{"formula": "B1 La2 Pd6 Sb1", "sg": "R-3m", "xc": "r²SCAN", "Vzz(La) [×10²¹ V/m²]": 2.56, "La-site field-gradient asymmetry parameter": 0.00, "magnitude of the La quadrupole coupling constant [MHz]": 12.8, "position of the highest-frequency peak in the lanthanum NQR spectrum [MHz]": 2.74, "Vzz(Pd) [×10²¹ V/m²]": 9.96, "Pd-site field-gradient asymmetry parameter": 0.29}
{"formula": "As7 Cs2 Na1", "sg": "P2_1/c", "xc": "r2SCAN+rVV10", "Vzz(Na) [×10²¹ V/m²]": 0.83, "Na-site field-gradient asymmetry parameter": 0.40, "magnitude of the Na quadrupole coupling constant [MHz]": 2.07, "position of the highest-frequency peak in the sodium NQR spectrum [MHz]": 1.07}